When K2Ni2USe4 (space group P-1) is calculated with r²SCAN, the DOS spin polarization at E_F is -100 %.